DFT results

Compound & Symmetry & Method & Result \\
\hline
hexagonal lanthanum oxide & - & LAK & volume of the conventional unit cell (Z = 1) 84.77 Å³ \\
BaMg$_{2}$Sr & P4/mmm & r²SCAN & volume of the conventional unit cell 157.0 Å³; number of formula units Z 1 \\